First-principles data

Task: estimate the r²SCAN+rVV10 result for monoclinic KTlIn₂TeSe₃ in C2.
Answer: net moment per formula unit 0.00 μB